1. amorphous ZrO2, Zr vacancy, mean over sites: HSE06 (remark: this method missed its lab check; a learned potential made the glass) vertical (Franck–Condon) -3 → -4 transition level above the VBM 3.58 eV, vertical defect level below Ec, charge state -3 to -4 1.63 eV, vertical (Franck–Condon) -4 → -3 transition level above the VBM 0.53 eV, vertical defect level below Ec, charge state -4 to -3 4.70 eV